DFT results

ZnMg3Ba2 (R-3m); r²SCAN; total magnetic moment: 0.45 μB per formula unit
ScMgO2Cl (P2/m); r2SCAN+U; total magnetic moment: 0.00 μB per formula unit
BeLi2Si (F-43m); r²SCAN; total magnetic moment: 0.00 μB per formula unit
Co3Li2O6 (C2/m); r2SCAN+U; total magnetic moment: 0.00 μB per formula unit
Sc4FeSbO10 (Pm); r2SCAN+U; total magnetic moment: 0.00 μB per formula unit
PuBaO2 (R-3m); r2SCAN+U; total magnetic moment: 0.00 μB per formula unit
Mn3Hf2Ge4 (Fmmm); GGA-PBEsol; total magnetic moment: 4.87 μB per formula unit
Ca3SrO4 (Pm-3m); HSE; total magnetic moment: 0.00 μB per formula unit
Al2Co2Ti (R3m); TM (remark: another spin order may be lower); total magnetic moment: 1.41 μB per formula unit
HfCuKTe2S (Cmcm); r2SCAN+rVV10; total magnetic moment: 0.00 μB per formula unit
Rb2NiBr5 (I4mm); r²SCAN; total magnetic moment: 1.00 μB per formula unit
RbY(CO3)2 (R-3m); r²SCAN; total magnetic moment: 0.00 μB per formula unit
NiCoMn2 (Pmmm); GGA-PBEsol; total magnetic moment: 0.01 μB per formula unit
Ir3Ta3Ti2 (P63/mcm); r²SCAN; total magnetic moment: 0.00 μB per formula unit
VGaO2Se2 (P-6m2); DFT-LDA; total magnetic moment: 0.20 μB per formula unit
Rh2CaO4 (Pnma); r²SCAN; total magnetic moment: 0.00 μB per formula unit
Ga2La4N (C2/m); r²SCAN; total magnetic moment: 0.00 μB per formula unit
ZnFe7N2 (I4/mmm); HSE (remark: another spin order may be lower); total magnetic moment: 19.12 μB per formula unit
CrAsTe (Pmn21); r2SCAN+rVV10; total magnetic moment: 3.0 μB per formula unit
InHfNbN4 (Ima2); r²SCAN; total magnetic moment: 0.00 μB per formula unit
BPSe3 (P213); r²SCAN; total magnetic moment: 0.00 μB per formula unit
CoY3Ca (C2/m); r²SCAN; total magnetic moment: 0.00 μB per formula unit
TcThSi (P4/nmm); r²SCAN; total magnetic moment: 0.00 μB per formula unit
Mo3Sb2Te3 (C2/m); r2SCAN+rVV10; total magnetic moment: 0.00 μB per formula unit